First-principles data

At the PET-OMAD-S (machine-learned potential) level, orthorhombic ordered GaAs0.5Sb0.5 (Pmm2, #25) shows a unit cell volume of 305.8 Å³, a number of atoms in the cell of 12 and a volume per atom of 25.48 Å³.
According to HSE06, Li2SOH2 (Pmn21) has a unit cell volume of 132.9 Å³, a number of atoms in the cell of 12 and a volume per atom of 11.07 Å³.
According to HISS, tetragonal zinc sulfide (P4_2/mnm, #136) has a unit cell volume (8 atoms) of 164.6 Å³.
According to PET-OMat-S (machine-learned potential), monoclinic Sr3Ca3Pt3Ag2Au (C2, #5) has a unit cell volume of 645.7 Å³ and a number of atoms in the cell of 24.